r²SCAN gives CuNi3O6 [P-1] (remark: the magnetic order is undecided) a total spin moment per formula unit of 1.0 μB.